Calculated properties

Calculations on MoCrCo2 in Fm-3m with r2SCAN meta-GGA yield a volume of the conventional unit cell (Z = 4) of 201.9 Å³ and a volume per atom of 12.62 Å³.

Calculations on S3SnTeZr in P3m1 with HSE06+D3(BJ) yield a volume of the conventional unit cell (Z = 1) of 141.4 Å³.

Calculations on CuIrTiW in Pm with DFT (PBEsol) yield a volume of the conventional unit cell (8 atoms) of 114.1 Å³.

Calculations on FeGaV2 in Ama2 with DFT (PBEsol) yield a volume of the conventional unit cell of 194.9 Å³ and a number of formula units Z of 4.

With HSE06 hybrid DFT, we obtain for zircon (O4SiZr) a volume of the conventional unit cell (Z = 4) of 261.4 Å³.

Calculations on NbS in P-6m2 with r2SCAN meta-GGA yield a volume of the conventional unit cell of 31.18 Å³ and a number of atoms in the cell of 2.

With CHGNet 0.3.0 (machine-learned potential), we obtain for Cu2MnSe4Sn in Amm2 a volume of the conventional unit cell (Z = 2) of 386.7 Å³ and a volume per atom of 24.17 Å³.

With SevenNet-0+D3(BJ) (machine-learned potential), we obtain for Li3PSSe3 in Cm a volume of the conventional unit cell of 334.8 Å³ and a number of atoms in the cell of 16.

With SevenNet-l3i5 (machine-learned potential), we obtain for Rb2In2Se3S in Pm a volume of the conventional unit cell of 230.6 Å³ and a number of formula units Z of 1.

With r2SCAN+SOC, we obtain for Zr2TaRu6Zn3 in Cmmm a volume of the conventional unit cell of 361.2 Å³ and a number of atoms in the cell of 24.

Calculations on Al4Pt4TaV3 in P-43m with DFT (PBEsol) yield a volume of the conventional unit cell (Z = 1) of 203.3 Å³ and a volume per atom of 16.94 Å³.

Calculations on Au4Ca3Cd in Im-3m with r2SCAN meta-GGA yield a volume of the conventional unit cell (Z = 2) of 358.1 Å³.

With PET-OMat-S (machine-learned potential), we obtain for FeB-type PtY a volume of the conventional unit cell of 178.7 Å³ and a number of atoms in the cell of 8.

With MACE-MPA-0 (machine-learned potential), we obtain for Fe2NiPt in R-3m a volume of the conventional unit cell (hexagonal axes, Z = 3) of 156.9 Å³ and a volume per atom of 13.08 Å³.

Calculations on HfO3Sr in Imma with PET-MAD-S 1.6 (machine-learned potential) yield a volume of the conventional unit cell (20 atoms) of 273.3 Å³.

With DFT-LDA, we obtain for MgO2Zn in P3m1 a volume of the conventional unit cell of 46.06 Å³, a number of formula units Z of 1 and a volume per atom of 11.51 Å³.

Calculations on AsC2Hf4Se in P-6m2 with r2SCAN meta-GGA yield a volume of the conventional unit cell (Z = 1) of 126.6 Å³ and a volume per atom of 15.82 Å³.

With PET-OMat-S (machine-learned potential), we obtain for α-O4SrU a volume of the conventional unit cell (hexagonal axes, Z = 3) of 252.4 Å³.

With rev-vdW-DF2, we obtain for Cl2FLa in R3m a volume of the conventional unit cell (hexagonal axes) of 284.5 Å³ and a number of formula units Z of 3.

Calculations on H2MoPTc2 in P-6m2 with r2SCAN meta-GGA yield a volume of the conventional unit cell (6 atoms) of 60.30 Å³.

Calculations on Si2SO3 in C2 with GAM yield a volume of the conventional unit cell (Z = 2) of 202.0 Å³.

With MACE-MPA-0+D3(BJ) (machine-learned potential), we obtain for AlGaP2 in Pmn2_1 a volume of the conventional unit cell of 161.8 Å³, a number of formula units Z of 2 and a volume per atom of 20.22 Å³.

With SCAN, we obtain for Cd2MgTe3 in P3m1 a volume of the conventional unit cell (6 atoms) of 206.4 Å³ and a volume per atom of 34.40 Å³.

With MACE-MPA-0 (machine-learned potential), we obtain for BaCaO6Ti2 in P4/mmm a volume of the conventional unit cell of 124.2 Å³ and a number of formula units Z of 1.

Calculations on AuGaV in C2/m with r2SCAN meta-GGA yield a volume of the conventional unit cell (Z = 4) of 188.2 Å³.

Calculations on BaNi2P4 in Cccm with r2SCAN meta-GGA yield a volume of the conventional unit cell of 978.9 Å³ and a number of atoms in the cell of 56.

Calculations on KS in P-62m with PET-OMat-S (machine-learned potential) yield a volume of the conventional unit cell of 377.7 Å³ and a number of atoms in the cell of 12.

Calculations on Sb4GaN4As in I-4m2 with MS0 yield a volume of the conventional unit cell of 358.9 Å³ and a number of atoms in the cell of 20.

With r2SCAN meta-GGA, we obtain for CuRuZn4 in Cmmm a volume of the conventional unit cell of 193.8 Å³ and a number of formula units Z of 2.

With r2SCAN+U, we obtain for Gd2O7V2 in P-1 a volume of the conventional unit cell (22 atoms) of 285.8 Å³.

With DFT (PBEsol), we obtain for AlAsGaN in Pmc2_1 a volume of the conventional unit cell (Z = 2) of 127.1 Å³.

Calculations on BKS4U in P2_1/m with r2SCAN meta-GGA yield a volume of the conventional unit cell (Z = 2) of 315.3 Å³ and a volume per atom of 22.52 Å³.